Computed values

With DFT-r2SCAN, we obtain for In3Mg9Ba (#12) an enthalpy of formation of -0.17 eV atom⁻¹.